Calculated properties

[r2SCAN+rVV10] Cu(111) on LiGaO2(010) (β-NaFeO2 structure) (remark: this method failed a lab check: a work of adhesion's change between two substrates): ideal work of separation (W_sep) = 1.30 J/m^2, adhesion work (no more than twice the surface energy of the metal) = 1.30 J/m^2, contact angle θ = 107 °
[HSE06] wurtzite AlN in P63mc, Si on Al's site next to interstitial N: binding energy (energy released on pairing) for Si_Al⁺ + Nᵢ⁺ -> (Si_Al–Nᵢ)²⁺ = -0.65 eV, binding energy (energy released on pairing) for Si_Al⁺ + Nᵢ⁰ -> (Si_Al–Nᵢ)⁺ = 0.27 eV, binding energy (energy released on pairing) for Si_Al⁺ + Nᵢ⁻ -> (Si_Al–Nᵢ)⁰ = 1.24 eV